At the PBEsol level, tetragonal HfH2 shows a bulk modulus of 157 GPa.
At the LDA level, LaLuAl2O6 [P4/mmm, #123] shows a shear modulus (Hill average) of 147.8 GPa, a Young's modulus (Hill average) of 364.5 GPa, an elastic constant C11 of 401.0 GPa, an elastic constant C12 of 149.7 GPa and an elastic constant C13 of 135.2 GPa.